Simulation summary

Task: estimate the DFT (r2SCAN) result for the Ba-Zn compound BaZn4 [I4/mmm, No. 139].
Answer: formation energy from the elements -0.2 eV atom⁻¹

Task: estimate the DFT (r2SCAN) result for the Ta-Nb-Co compound TaNbCo4 [F-43m, No. 216].
Answer: electronic DOS in a window of about ±0.2 eV centered on the Fermi energy 1.471 states/eV per atom